Simulation summary

| Formula | Symmetry | Functional | G-modulus [GPa] | Modulus of elasticity [GPa] | Poisson's ratio ν | Calculated density [g/cc] | Bulk modulus −V(∂P/∂V) [GPa] | Universal anisotropy index (5G_V/GR + KV/KR − 6) |
|---|---|---|---|---|---|---|---|---|
| PdSnTe3 | C2/m | r2SCAN+rVV10 | 12.4 | 32.0 | 0.29 | 6.20 | 22.1 | 2.1 |